Compound, Symmetry, Functional, Remark, Result
SnSSe, "C2/m, no. 12", PET-OMat-S+D3(BJ) (machine-learned potential), -, cell volume V (12 atoms) 292.2 Å³; volume per atom 24.35 Å³
Be4TeSe3, "P-43m, no. 215", PET-MAD-S 1.6+D3(BJ) (machine-learned potential), -, cell volume V 145.4 Å³; number of formula units Z 1; volume per atom 18.18 Å³
MnSe2 (manganese diselenide), "Pa-3, no. 205", DFT-PBEsol, not the ground state, cell volume V 194.6 Å³; number of atoms in the cell 12; volume per atom 16.21 Å³
CaGaI3, "C2/m, no. 12", DFT-PBEsol, -, cell volume V 780.0 Å³; number of formula units Z 4
Pt (platinum), "I4/mmm, no. 139", EAM (force field), -, cell volume V (2 atoms) 31.14 Å³
Ba2GaAl, "R3m, no. 160", PET-OMAD-S (machine-learned potential), -, cell volume V (hexagonal axes) 456.8 Å³; number of formula units Z 3
Ga2NAs, "R3m, no. 160", DFT-PBE, -, "cell volume V (hexagonal axes, Z = 3) 208.6 Å³"
Sc3Os3BeGe2, "P-62m, no. 189", DFT-r2SCAN, -, cell volume V (Z = 1) 137.1 Å³; volume per atom 15.23 Å³
Rb2AgIrCl6, "P-3m1, no. 164", DFT-PBEsol, -, cell volume V (Z = 1) 277.8 Å³; volume per atom 27.78 Å³
CdGeO3 (cadmium metagermanate), "R-3c, no. 167", DFT-r2SCAN, -, "cell volume V (hexagonal axes, Z = 6) 311.3 Å³"
HfZr2CN2, "P3m1, no. 156", DFT-PBEsol, -, cell volume V 71.86 Å³; number of atoms in the cell 6
Ta4Co7Ag, "R-3m, no. 166", MACE-MPA-0 (machine-learned potential), -, "cell volume V (hexagonal axes, 36 atoms) 480.7 Å³; volume per atom 13.35 Å³"
CaCuPtSi2, I-4m2, vdW-DF3-opt1, -, cell volume V (10 atoms) 166.0 Å³; volume per atom 16.60 Å³
Ce3ThO8, "Pm-3m, no. 221", DFT-r2SCAN, -, cell volume V (Z = 1) 164.6 Å³
Ca3GdSbTe3, "Pm-3m, no. 221", DFT-r2SCAN, -, cell volume V (8 atoms) 255.5 Å³
SrMg2Au, "Cmcm, no. 63", PBEsol+U, -, cell volume V 406.4 Å³; number of atoms in the cell 16